Laboratory data

CeCu2Si2 (normal state just above Tc) was studied experimentally, and its Sommerfeld coefficient equals 1100 mJ/(mol K²).

As measured, Cu is found to have a Sommerfeld coefficient of 0.669 mJ/(mol K²).

AuIn2 (Au fcc / In sc) was studied experimentally, and its Sommerfeld coefficient equals 3.15 mJ/(mol K²).

As measured, MoC0.5 (β, hexagonal) is found to have a Sommerfeld coefficient of 2.92 mJ/(mol K²).

As measured, CeTiGe (tetragonal, heavy-fermion, low-temperature constant C/T) is found to have a Sommerfeld coefficient of 270 mJ/(mol K²).

As measured, Nb0.62Ru0.38 is found to have a Sommerfeld coefficient of 1.86 mJ/(mol K²).

As measured, Zn is found to have a Sommerfeld coefficient of 0.586 mJ/(mol K²).

UAl2Si2 (Pm-3m, Cu3Au type, low-temperature C/T, lowest T or extrapolated to 0 K) was studied experimentally, and its Sommerfeld coefficient equals 27.9 mJ/(mol K²).

Nb was studied experimentally, and its Sommerfeld coefficient equals 7.7 mJ/(mol K²).

Ti0.77Mo0.23 (β) was studied experimentally, and its Sommerfeld coefficient equals 7.1 mJ/(mol K²).

NaAlSi was studied experimentally, and its Sommerfeld coefficient equals 2.169 mJ/(mol K²).

IrSi3 (P63mc, hexagonal) was studied experimentally, and its Sommerfeld coefficient equals 0.728 mJ/(mol K²).

As measured, La2Au3Sn6 (Cmcm, polycrystal, La2Zn3Ge6 type, from C/T fit at 0.4-4 K) is found to have a Sommerfeld coefficient of 1.18 mJ/(mol K²).

V (bcc, recommended value) was studied experimentally, and its Sommerfeld coefficient equals 9.75 mJ/(mol K²).

Tb (α′) was studied experimentally, and its Sommerfeld coefficient equals 3.71 mJ/(mol K²).

UNiCu4 (approximate, extrapolated from higher temperatures) was studied experimentally, and its Sommerfeld coefficient equals 49.98 mJ/(mol K²).

As measured, TiH2 is found to have a Sommerfeld coefficient of 4.5 mJ/(mol K²).

Nb0.9378Ta0.0622 was studied experimentally, and its Sommerfeld coefficient equals 8.09 mJ/(mol K²).

U0.98Th0.02Al2 (Fd-3m, C15 Laves, from fit with spin-fluctuation term) was studied experimentally, and its Sommerfeld coefficient equals 147 mJ/(mol K²).

As measured, Os is found to have a Sommerfeld coefficient of 2.4 mJ/(mol K²).

As measured, Mo (enriched isotope Mo-92) is found to have a Sommerfeld coefficient of 1.75 mJ/(mol K²).

UCoGa (P-62m, ZrNiAl type, low-temperature C/T, lowest T or extrapolated to 0 K) was studied experimentally, and its Sommerfeld coefficient equals 39.9 mJ/(mol K²).

As measured, UAu2Al (Pnma, YPd2Si type, low-temperature C/T, lowest T or extrapolated to 0 K) is found to have a Sommerfeld coefficient of 102 mJ/(mol K²).

As measured, WC (P-6m2) is found to have a Sommerfeld coefficient of 0.79 mJ/(mol K²).

Fe0.32Pt0.68 was studied experimentally, and its Sommerfeld coefficient equals 9 mJ/(mol K²).

As measured, Cd (P63/mmc, hexagonal close-packed) is found to have a Sommerfeld coefficient of 0.674 mJ/(mol K²).

Pt was studied experimentally, and its Sommerfeld coefficient equals 6.74 mJ/(mol K²).

Mg2Si0.8Sn0.2 (1.7e+20 carriers per cm³, n-type, Sb-doped (y = 0.01)) was studied experimentally, and its Sommerfeld coefficient equals 0.33 mJ/(mol K²).

Pt (low temperature) was studied experimentally, and its Sommerfeld coefficient equals 6.69 mJ/(mol K²).

As measured, UNiSn (5f part, ThNiSn subtracted, extrapolated to 0 K in antiferromagnetic phase) is found to have a Sommerfeld coefficient of 18.99 mJ/(mol K²).

ScB2 (P6/mmm, AlB2 type) was studied experimentally, and its Sommerfeld coefficient equals 2.199 mJ/(mol K²).

As measured, NbC0.91 (Fm-3m, B1 (NaCl type)) is found to have a Sommerfeld coefficient of 2.52 mJ/(mol K²).